First-principles data

r2SCAN+rVV10 gives AgFeCl5 in P-1 (element: Fe) a ⁵⁷Fe IS range over all sites of 0.00 mm/s and an iron-57 quadrupolar splitting (QS) of 0.59 mm/s.